[r2SCAN meta-GGA] Ti3SnH in Pm-3m: Ti 3d partial density of states at the Fermi level per eV per Ti atom = 1.32, Sn 5s partial density of states at the Fermi level per eV per Sn atom = 0.013, Sn 5p partial density of states at the Fermi level per eV per Sn atom = 0.28, H 1s partial density of states at the Fermi level per eV per H atom = 0.005